First-principles data

At the r2SCAN+rVV10 level, Mg₃AsP (P3m1) shows a total spin moment of 0.00 μB per formula unit.

According to hybrid DFT (HSE06), Ba₃Ta₂CrO₉ (P-3m1) (remark: another spin order may be lower) has a total spin moment of 2.00 μB per formula unit.

At the DFT (r2SCAN) level, Li₂YIn (Fm-3m) shows a total spin moment of 0.00 μB per formula unit.

At the r2SCAN+U level, NaPb₂VF₈ (P-1) shows a total spin moment of 0.00 μB per formula unit.

According to DFT (r2SCAN), La₂PtAs₂ (P6₃/mmc) has a total spin moment of 0.00 μB per formula unit.

At the rev-vdW-DF2 level, titanium triselenide (P2₁/m) shows a total spin moment of 0.00 μB per formula unit.

According to DFT (r2SCAN), HgSi₂O₅ (P4/ncc) has a total spin moment of 0.00 μB per formula unit.

At the DFT (r2SCAN) level, lithium orthoniobate (Pmn2₁) shows a total spin moment of 0.00 μB per formula unit.

According to DFT (r2SCAN), SrPoF4 (I4/mcm) has a total spin moment of 0.00 μB per formula unit.

At the DFT (PBEsol) level, SrAg₄Sb₂ (R-3m) shows a total spin moment of 0.00 μB per formula unit.

According to DFT (r2SCAN), Fe₇Pd₃ (C2/m) has a total spin moment of 21.18 μB per formula unit.

According to TASK, Au₁₀CoNi (I4/mmm) (remark: not the ground state) has a total spin moment of 2.70 μB per formula unit.